At the r2SCAN meta-GGA level, InNbF6 [R-3] shows a dimensionless Fröhlich coupling strength for electrons of 18.7, a hole Fröhlich coupling constant of 10.1 and an average LO phonon energy of 26 meV.
According to r²SCAN+rVV10 and r²SCAN, LiHSO4 (lithium bisulfate) [P21/c] has a dimensionless Fröhlich coupling strength for electrons of 2.52, an electron polaron stabilization energy of 207 meV, an electron polaron mass of 1.0 m0 and an average LO phonon energy of 79 meV.